DFT results

rVV10 predicts that monoclinic CuSF [C2/m, monoclinic] has a DOS near EF (about ±0.4 eV) of 0.548 states/eV per atom.

HSE03 gives orthorhombic La5Ru2Au [Fmmm, orthorhombic] a DOS near EF (about ±0.4 eV) of 0.791 states/eV per atom.

LDA gives SrZn11 [I41/amd] a DOS near EF (about ±0.4 eV) of 0.194 states/eV per atom.

r2SCAN predicts that tetragonal Sc4Au3Cu [P4/mmm, tetragonal] has a DOS near EF (about ±0.4 eV) of 0.695 states/eV per atom.

SCAN+rVV10 predicts that monoclinic Sn2PbGeSe8 [P2/m, monoclinic] has a DOS near EF (about ±0.4 eV) of 0.500 states/eV per atom.

LDA predicts that Ni2BiSbAs2 [P21] has a DOS near EF (about ±0.4 eV) of 0.445 states/eV per atom.

r2SCAN-L gives Au3CuIn [P3m1] a DOS near EF (about ±0.4 eV) of 0.341 states/eV per atom.

LDA predicts that tetragonal ScCo2NiC [P4/mmm, tetragonal] has a DOS near EF (about ±0.4 eV) of 0.682 states/eV per atom.

rVV10 gives Cl at the Br position in tetragonal Ca3Cu2O4Br2 [I4/mmm, tetragonal] (10% Cl-doped) a DOS near EF (about ±0.4 eV) of 0.155 states/eV per atom.

r2SCAN+SOC predicts that trigonal ZrMoCN [P31m, trigonal] has a DOS near EF (about ±0.4 eV) of 0.437 states/eV per atom.

HSEsol predicts that a neutral Bi vacancy (site 1 of 3) in La2RhBi4 [P-4m2] (28-atom cell) has a DOS near EF (about ±0.4 eV) of 0.502 states/eV per atom.

v2-sregTM gives hexagonal Ti4GeBCP [P-6m2, hexagonal] ((2+2) SL) a DOS near EF (about ±0.4 eV) of 0.443 states/eV per atom.

PBEsol gives Ta8PdIr23 [P4/mmm] a DOS near EF (about ±0.4 eV) of 0.392 states/eV per atom.

MS0 predicts that neutral H in an interstitial position in tetragonal Sc2AgGa2 [P4/mbm, tetragonal] (30-atom simulation cell) has a DOS near EF (about ±0.4 eV) of 0.534 states/eV per atom.

r2SCAN predicts that orthorhombic Sn5Zn2Se3Te4 [Imm2, orthorhombic] has a DOS near EF (about ±0.4 eV) of 0.185 states/eV per atom.

PBEsol predicts that Hf at the Mg position (6-fold site) in majindeite (Mg2Mo3O8) (on 1 of 4 sublattice sites) (remark: doubtful: a label or description may not fit the structure that was computed) has a DOS near EF (about ±0.4 eV) of 0.197 states/eV per atom.